Computed values

## InZrSc2B (P4/mmm, no. 123)
DFT (r2SCAN) results
unit-cell volume: 101.2 Å³
number of formula units Z: 1

## SnCaSe2 (R-3m, no. 166)
DFT (r2SCAN) results
unit-cell volume (hexagonal axes, Z = 3): 327.0 Å³

## AuAgS2 (C2/m, no. 12)
rev-vdW-DF2 results
unit-cell volume (8 atoms): 162.4 Å³
volume per atom: 20.30 Å³

## SnSi2O6 (C2)
rigid-ion Morse (force field) results
unit-cell volume: 266.6 Å³
number of formula units Z: 2

## Au3La2 (Cmcm, no. 63)
DFT (r2SCAN) results
unit-cell volume: 520.6 Å³
number of formula units Z: 4

## SnSr2S3 (P21/m, no. 11)
HSE06+D3 results
unit-cell volume: 304.6 Å³
number of atoms in the cell: 12
volume per atom: 25.38 Å³

## Ta2YLaO8 (C2, no. 5)
DFT (PBEsol) results
unit-cell volume: 307.3 Å³
number of formula units Z: 2
volume per atom: 12.80 Å³

## BiCsTe2 (R-3m, no. 166)
PET-OMAD-S (machine-learned potential) results
unit-cell volume (hexagonal axes, 12 atoms): 478.1 Å³
volume per atom: 39.84 Å³